La2CCl [R-3m] by r2SCAN -> bulk modulus B 68 GPa
Hf₃CrSe₆ [R3̄] by r2SCAN -> bulk modulus B 48 GPa
SrZn2InGa [I4mm] by r2SCAN -> bulk modulus B 54 GPa
MnBa₂Te₃ [Pnma] by r2SCAN -> bulk modulus B 31 GPa
MnRhPdGa [I-4m2] by r2SCAN -> bulk modulus B 178 GPa
RhPt3Al2 [Pmc21] by r2SCAN -> bulk modulus B 226 GPa
InCo₂Nb₂Sb [P4̄m2] by r2SCAN+rVV10 -> bulk modulus B 171 GPa
CaAgGa2 [Cmcm] by r2SCAN -> bulk modulus B 64 GPa
Mg₃SeO₂ [Cmc2₁] by PBEsol -> bulk modulus B 91 GPa
AlInAs₂ [R3m] by r2SCAN+rVV10 -> bulk modulus B 68 GPa
GaInLiAsTe₂ [Imm2] by r2SCAN+rVV10 -> bulk modulus B 39 GPa
W₂NbC₂N [Amm2] by PET-OMAD-S (machine-learned potential) -> bulk modulus B 344 GPa
TaHf₂ZrN₄ [P2/m] by PBEsol -> bulk modulus B 296 GPa
Co₂CaSiGe [I4mm] by PBEsol -> bulk modulus B 116 GPa
Au₅RhSc₆ [Cmmm] by r2SCAN -> bulk modulus B 119 GPa
NbTi₂Si₆ [P6₂22] by r2SCAN -> bulk modulus B 162 GPa